Computed values

r²SCAN gives ZrSi₂ in #180 a spectral position of the reflectivity minimum of 470 nm and a R at the reflectance dip of 50 %. r²SCAN predicts that La₅CuGa₄ in #123 has a spectral position of the reflectivity minimum of 610 nm and a R at the reflectance dip of 61 %. r²SCAN gives VMnIrAl in #216 a spectral position of the reflectivity minimum of 460 nm and a R at the reflectance dip of 60 %. r²SCAN gives Ba2Al3Ge in Pmm2 a spectral position of the reflectivity minimum of 550 nm and a R at the reflectance dip of 38 %. r²SCAN gives BaAu₃Ga in #107 a spectral position of the reflectivity minimum of 680 nm and a R at the reflectance dip of 45 %. r²SCAN gives Ti₂RhIr in #65 a spectral position of the reflectivity minimum of 520 nm and a R at the reflectance dip of 51 %. r²SCAN predicts that Y8GaP3Se4 in R-3m has a spectral position of the reflectivity minimum of 560 nm and a R at the reflectance dip of 22 %. r²SCAN predicts that La2Mg3Zn3Ge3 in P-62m has a spectral position of the reflectivity minimum of 420 nm and a R at the reflectance dip of 53 %. r2SCAN+rVV10 predicts that Sn₆Te₃Se₂S in #12 has a spectral position of the reflectivity minimum of 520 nm and a R at the reflectance dip of 65 %. r²SCAN predicts that ScAu in #63 has a spectral position of the reflectivity minimum of 410 nm and a R at the reflectance dip of 37 %. r²SCAN predicts that La₂ZnGa in #225 has a spectral position of the reflectivity minimum of 580 nm and a R at the reflectance dip of 59 %. r²SCAN predicts that Sr₂AlGe in #38 has a spectral position of the reflectivity minimum of 540 nm and a R at the reflectance dip of 37 %. r²SCAN gives Sc2MnInC in P4/mmm a spectral position of the reflectivity minimum of 510 nm and a R at the reflectance dip of 43 %. r2SCAN+rVV10 predicts that ordered LaTe₀.₅Se₀.₁₂₅S₀.₃₇₅ in #166 has a spectral position of the reflectivity minimum of 510 nm and a R at the reflectance dip of 15 %. r²SCAN gives SrY₃Fe in #221 a spectral position of the reflectivity minimum of 520 nm and a R at the reflectance dip of 46 %. r²SCAN gives FeAuAl₂ in #123 a spectral position of the reflectivity minimum of 530 nm and a R at the reflectance dip of 47 %. r²SCAN gives Y₄HfIr₅ in #123 a spectral position of the reflectivity minimum of 450 nm and a R at the reflectance dip of 33 %. r²SCAN predicts that Y3SnN in Pm-3m has a spectral position of the reflectivity minimum of 550 nm and a R at the reflectance dip of 24 %. r²SCAN gives Mg₈CuAu₂ in #71 a spectral position of the reflectivity minimum of 700 nm and a R at the reflectance dip of 64 %. r²SCAN predicts that Sr4Ta3O10 in I4/mmm has a spectral position of the reflectivity minimum of 450 nm and a R at the reflectance dip of 1 %. r²SCAN predicts that CaLa₂Ga₆ in #191 has a spectral position of the reflectivity minimum of 540 nm and a R at the reflectance dip of 43 %. r²SCAN predicts that La5Sn3Cl in P63/mcm has a spectral position of the reflectivity minimum of 630 nm and a R at the reflectance dip of 43 %. r2SCAN+rVV10 gives Y₃Ru₂ in #139 a spectral position of the reflectivity minimum of 440 nm and a R at the reflectance dip of 41 %. r²SCAN predicts that Sc₃TiCu₂ in #99 has a spectral position of the reflectivity minimum of 390 nm and a R at the reflectance dip of 35 %. r²SCAN predicts that Sc₃HfRh₄ in #166 has a spectral position of the reflectivity minimum of 420 nm and a R at the reflectance dip of 30 %. r²SCAN predicts that Sc₄NiCu₂Ag in #166 has a spectral position of the reflectivity minimum of 490 nm and a R at the reflectance dip of 31 %. r²SCAN predicts that ScCuZn₂ in #216 has a spectral position of the reflectivity minimum of 410 nm and a R at the reflectance dip of 34 %. r²SCAN predicts that ordered Hf₀.₅Ti₀.₅Ir in #63 has a spectral position of the reflectivity minimum of 390 nm and a R at the reflectance dip of 47 %. r²SCAN gives CaYAuSn in #216 a spectral position of the reflectivity minimum of 700 nm and a R at the reflectance dip of 43 %. r²SCAN gives Ba3Mg2Au4Zn2 in P-3m1 a spectral position of the reflectivity minimum of 550 nm and a R at the reflectance dip of 61 %. r²SCAN predicts that PdSi₂P₃ in #44 has a spectral position of the reflectivity minimum of 650 nm and a R at the reflectance dip of 36 %. r²SCAN predicts that NbCrMnAl in #216 has a spectral position of the reflectivity minimum of 520 nm and a R at the reflectance dip of 52 %.